Simulation summary

Crystal & Symmetry & Theory & Remark & Result \\
\hline
Ta2Nb & I4/mmm, no. 139 & r²SCAN & - & net magnetic moment 0.00 μB per formula unit \\
Hf3CrN4 & Pm-3m, no. 221 & GGA-PBE & another spin order may be lower & magnetic moment 3.41 μB per formula unit \\
BaVMnP2 & I-4m2, no. 119 & r²SCAN & doubtful: the cells may be in different spin or electronic states, so their differences needn't come from the stated change; another spin order may be lower & total magnetic moment 4.31 μB per formula unit \\
ZnAl2Si2 & P-3m1, no. 164 & r²SCAN & - & total spin moment 0.00 μB per formula unit \\